AgIn3P2Te2 (P-4m2), (001) surface, top layer half a plane of Ag, then Te
functional: r2SCAN+rVV10
tensile surface stress averaged over directions: -0.2 N/m

Ca6In2O (Fm-3m), (110) surface, top layer 2 Ca, then Ca2In2O
functional: DFT (r2SCAN)
tensile surface stress averaged over directions: 0.2 N/m

rock-salt BiLa, (111) surface, top layer half a plane of Bi, then La
functional: r2SCAN+rVV10
tensile surface stress averaged over directions: -0.2 N/m

PtY2 (Pnma), (001) surface, top layer Y, then Pt
functional: DFT (r2SCAN)
tensile surface stress averaged over directions: 1.0 N/m

CeNiGe2 (Cmcm), (010) surface, ending in Ge over Ce
functional: DFT (r2SCAN)
tensile surface stress averaged over directions: 1.2 N/m

C3Cr2Hf2 (C2/m), (001) surface, top layer Cr, then C
functional: DFT (r2SCAN)
tensile surface stress averaged over directions: 0.7 N/m

IrMg3 (P63cm), (10-10) surface, top layer Mg, then MgIr, Mg and IrMg3
functional: DFT (r2SCAN)
tensile surface stress averaged over directions: 0.7 N/m

AlMn2V (Fm-3m), (111) surface, top layer half a plane of V, then Mn
functional: DFT (r2SCAN)
tensile surface stress averaged over directions: 0.0 N/m

AlPd3Ti (Cmcm), (001) surface, top layer AlPd3Ti, then AlPd3Ti
functional: DFT (r2SCAN)
tensile surface stress averaged over directions: 1.9 N/m

LaScSi (I4/mmm), (001) surface, ending in La over Si
functional: DFT (r2SCAN)
tensile surface stress averaged over directions: 1.5 N/m

AuGaO2 (R-3m), (01-15) surface, top layer half a plane of Au, then O
functional: DFT (r2SCAN)
tensile surface stress averaged over directions: 1.2 N/m

CCaLa2 (P-3m1), (10-10) surface, top layer La, then CaC
functional: DFT (r2SCAN)
tensile surface stress averaged over directions: 0.6 N/m

CdCu2Gd2 (P4/mbm), (110) surface, top layer half a plane of Cd, then Gd
functional: DFT (r2SCAN)
tensile surface stress averaged over directions: 0.5 N/m

AsAuEu (P63/mmc), (10-10) surface, top layer half a plane of Eu, then AuAs
functional: DFT (r2SCAN)
tensile surface stress averaged over directions: -0.2 N/m

As2Eu4O (I4/mmm), (103) surface, top layer half a plane of Eu, then As
functional: r2SCAN+rVV10
tensile surface stress averaged over directions: 0.6 N/m

SSc3Se2 (Immm), (010) surface, top layer SSc3Se2, then SSc3Se2
functional: DFT (r2SCAN)
tensile surface stress averaged over directions: 2.9 N/m

Y4GaCBi (Cmcm), (001) surface, ending in half a plane of Y over Y2GaCBi
functional: DFT (r2SCAN)
tensile surface stress averaged over directions: 0.3 N/m

C3NTa4 (Pm-3m), (110) surface, top layer half a plane of Ta2C2, then Ta2CN
functional: DFT (r2SCAN)
tensile surface stress averaged over directions: 3.3 N/m

UTe4Br5 (P-1), (010) surface, ending in Br over Br, Br and Br
functional: r2SCAN+rVV10
tensile surface stress averaged over directions: 0.2 N/m

Tl5Se2I (I4/mcm), (112) surface, ending in half a plane of Tl over Tl
functional: r2SCAN+rVV10
tensile surface stress averaged over directions: 0.3 N/m

La3ScTe6Y2 (C2/m), (100) surface, top layer LaYTe, then Te
functional: r2SCAN+rVV10
tensile surface stress averaged over directions: 2.2 N/m

Ba5Si3 (P4/ncc), (100) surface, ending in Ba over Ba and Si
functional: DFT (r2SCAN)
tensile surface stress averaged over directions: 0.2 N/m

CeMg2Ni9 (R-3m), (10-11) surface, ending in half a plane of Ce over Ni
functional: DFT (r2SCAN)
tensile surface stress averaged over directions: 1.3 N/m

TaV4W (F-43m), (100) surface, top layer half a plane of Ta, then 2 V
functional: DFT (r2SCAN)
tensile surface stress averaged over directions: 3.7 N/m

HfNb3O6 (R-3), (21-34) surface, top layer Hf0.5Nb0.5O2 (out of HfNb3O6), then Hf0.5Nb2.5O4 (out of HfNb3O6) and HfNb3O6
functional: DFT (r2SCAN)
tensile surface stress averaged over directions: -0.2 N/m

Ge5Te6 (C2/m), (010) surface, ending in half a plane of GeTe2 over Ge
functional: r2SCAN+rVV10
tensile surface stress averaged over directions: 0.1 N/m

Ca2Sb2O2Se3 (C2/m), (110) surface, ending in Se over SbO
functional: DFT (r2SCAN)
tensile surface stress averaged over directions: 0.3 N/m

Ga2Sb2Sr (R-3m), (10-11) surface, top layer Ga, then Sb
functional: r2SCAN+rVV10
tensile surface stress averaged over directions: 1.2 N/m

F7Sb2 (P21/m), (101) surface, top layer F, then 3 F
functional: r2SCAN+rVV10
tensile surface stress averaged over directions: 0.1 N/m

BaFO4Ru (P-1), (021) surface, top layer O, then O, O, O and BaRuF
functional: DFT (r2SCAN)
tensile surface stress averaged over directions: -0.1 N/m